crystal & space group & method & result \\
\hline
orthorhombic NbIrRhPt & #47 & r²SCAN & volume of the unit cell 59.77 Å³; number of atoms in the cell 4 \\
tetragonal PbZn$_2$PSb & #99 & GGA-PBE & volume of the unit cell 130.2 Å³; number of atoms in the cell 5; volume per atom 26.04 Å³ \\
CO2 & C2 & HSE06 & volume of the unit cell 218.9 Å³; number of atoms in the cell 24 \\
tetragonal hafnium germanate & #141 & r2SCAN+D3(BJ)-ATM & volume of the unit cell (Z = 4) 277.3 Å³ \\
hexagonal ZrAuAl & #194 & HSEsol & volume of the unit cell (6 atoms) 107.9 Å³ \\
orthorhombic Sr$_3$In$_6$Sn$_5$ & #59 & r²SCAN & volume of the unit cell 845.3 Å³; number of formula units Z 2; volume per atom 30.19 Å³ \\
tetragonal SrNiSi & #129 & r2SCAN+rVV10 & volume of the unit cell 138.5 Å³; number of atoms in the cell 6 \\
rhombohedral Tl$_6$TeO$_6$ & #148 & GGA-PBE & volume of the unit cell (hexagonal axes, 39 atoms) 917.3 Å³ \\
hexagonal boron nitride & #187 & rev-vdW-DF2 & volume of the unit cell 35.36 Å³; number of formula units Z 2 \\
tetragonal CuSc$_2$ZrO & #123 & GGA-PBEsol & volume of the unit cell (5 atoms) 79.39 Å³ \\
hexagonal HfZrZn & #194 & r²SCAN & volume of the unit cell 117.5 Å³; number of atoms in the cell 6; volume per atom 19.58 Å³ \\
NaMgF3 & Cmcm & r²SCAN & volume of the unit cell 218.0 Å³; number of formula units Z 4 \\
tetragonal Mg$_2$Pt$_2$ZnIn & #115 & HSE06 & volume of the unit cell 120.1 Å³; number of formula units Z 1 \\
monoclinic IrAg$_2$Cu$_3$ & #10 & GGA-PBEsol & volume of the unit cell 81.31 Å³; number of atoms in the cell 6; volume per atom 13.55 Å³ \\
AlB2-type tantalum diboride & - & r²SCAN & volume of the unit cell 27.34 Å³; number of formula units Z 1; volume per atom 9.115 Å³ \\
rhombohedral KRhSe$_2$ & #166 & r²SCAN & volume of the unit cell (hexagonal axes, Z = 3) 274.2 Å³; volume per atom 22.85 Å³ \\